Crystal & Space group & Case & Theory & Enthalpy of dissolution per Pd atom [eV] & Solution enthalpy ΔH_sol of Pd at the solid solubility limit [eV] & Lattice volume change per dissolved palladium atom [Å³] \\
\hline
ScHf4N4 & I4/m & dilute Pd solute & r2SCAN & 0.99 & 2.15 & 3.6 \\